[r²SCAN+rVV10] RbCl (Pm-3m): K0 = 23 GPa; vs observed: bulk modulus 17.9 GPa (8-coordinate, high-pressure phase)
[DFT (r2SCAN)] LaAu₅In (No. 119): K0 = 114 GPa
[DFT (r2SCAN)] Ag2Pd(NO2)4 (P21/c): K0 = 24 GPa
[MACE-MPA-0 (machine-learned potential)] MnInAl₂ (No. 139): K0 = 67 GPa